Calculated properties

Within r2SCAN+U, the chromium molybdenum oxide Cr2Mo4O9 [No. 147] is found to have a volume of the unit cell of 336.0 Å³, a number of atoms in the cell of 30 and a volume per atom of 11.20 Å³.